| Crystal | Symmetry | Theory | Result |
|---|---|---|---|
| TlCu4S3 (thallium copper sulfide) | P4/mmm | Eliashberg theory (on r2SCAN's linear response, with PBEsol's spin-orbit correction) | electronic heat capacity coefficient calculated with r2SCAN, after any correction for spin-orbit interaction 11.09 mJ/(mol K²); Tc (anisotropic Eliashberg, r2SCAN, any SOC correction included) 0.3 K; electron-phonon coupling constant λ 0.39; superconducting transition temperature from isotropic Eliashberg theory 0.0 K; electron–phonon coupling constant times mean square phonon energy (r2SCAN, including any spin–orbit correction) 85 meV²; r2SCAN logarithmically averaged phonon energy ħω_log, with the spin-orbit coupling correction if any 8.8 meV |
| CeHBrCl | P-6m2 | r2SCAN+rVV10 shifted to the HSE06 gap | direct absorption onset at α = 1 μm⁻¹ 4.21 eV; computed absorption onset relative to the band gap 0.13 eV; direct absorption onset at α = 10 μm⁻¹ 4.28 eV; coefficient of direct absorption for 589 nm light 0.00 per μm; theoretical maximum power conversion efficiency of a 0.5 μm thick solar cell from direct absorption 0.0 % |